Be$_{2}$ZnTe$_{3}$ in Cc | r²SCAN+rVV10 | formation enthalpy: -0.48 eV atom⁻¹
Pt$_{4}$VMnMo$_{2}$ in Cmmm | AM05 (remark: doubtful: it includes the strain energy of another functional's geometry) | formation enthalpy: -0.33 eV atom⁻¹
In6ZnGeN8 in P-42m | r²SCAN+D3(BJ) | formation enthalpy: -0.13 eV atom⁻¹
Pd2CuSn in Pmma | r²SCAN | formation enthalpy: -0.32 eV atom⁻¹
WO(SO4)2 in P21/c | r²SCAN+rVV10 | formation enthalpy: -1.59 eV atom⁻¹
Rh$_{2}$Nb in Cmmm | r²SCAN | formation enthalpy: -0.55 eV atom⁻¹
Pt$_{2}$YGe$_{2}$ in I4/mmm | RPA@r²SCAN | formation enthalpy: -0.82 eV atom⁻¹
MnTeO$_{2}$ in R$\bar{3}$m | r²SCAN+U | formation enthalpy: -1.32 eV atom⁻¹